We ran DFT-r2SCAN on Pb$_{2}$MgWO$_{6}$ (lead magnesium tungstate) (space group R$\bar{3}$) and found that its magnetic moment per formula unit is 0.00 μB.

When Mn3Si (space group Fm-3m) is calculated with r2SCAN0, the total spin moment is 3.93 μB per formula unit.

We ran DFT-PBE on CoZn3 (space group P42/mnm) and found that its magnetic moment is 0.08 μB per formula unit.

When Ce$_{3}$Li$_{2}$NaS$_{6}$ (space group C2/m) is calculated with DFT-HSE06 (remark: another spin order may be lower), the net magnetic moment is 3.0 μB per formula unit.

We ran DFT-r2SCAN on MnCuNaS$_{2}$ (space group P4/nmm) and found that its magnetic moment per formula unit is 0.00 μB.

When Sc2RuTe2 (space group I-42d) is calculated with DFT-r2SCAN, the total magnetic moment per formula unit is 0.00 μB.

When V$_{2}$MoZr$_{3}$Si$_{3}$ (space group Amm2) is calculated with rSCAN (remark: another spin order may be lower), the net magnetic moment is 3.92 μB per formula unit.

We ran HSE06+D3 on V$_{2}$MgSe$_{4}$ (space group C2/m) (remark: the magnetic order is undecided) and found that its net moment per formula unit is 4.00 μB.

When szomolnokite (FeSO$_{4}$·H$_{2}$O) (space group C2/c) is calculated with DFT-PBE (remark: in its own antiferromagnetic order), the net moment per formula unit is 0.00 μB.

We ran DFT-r2SCAN on La<sub>2</sub>CoAgZn (space group P4/mmm, #123) and found that its magnetic moment is 0.00 μB per formula unit.

We ran LDA+U on hexagonal silver nickelate (space group P6$_{3}$/mmc) and found that its net moment is 1.0 μB per formula unit.

When Hf$_{3}$GeN (space group Cmcm) is calculated with DFT-r2SCAN, the net moment per formula unit is 0.00 μB.

We ran HSE06+D3 on HgCuAgGeSe$_{4}$ (space group I$\bar{4}$) and found that its magnetic moment is 0.00 μB per formula unit.

We ran DFT-r2SCAN on CaAg2Ge2 (space group I4/mmm) and found that its magnetic moment is 0.00 μB/formula unit.

When InCoAc$_{2}$O$_{6}$ (space group C2/m) is calculated with r2SCAN+U, the net magnetic moment is 0.00 μB per formula unit.

We ran r2SCAN+U on Fe$_{2}$OF$_{3}$ (space group Pmn2$_{1}$) and found that its magnetic moment is 0.00 μB per formula unit.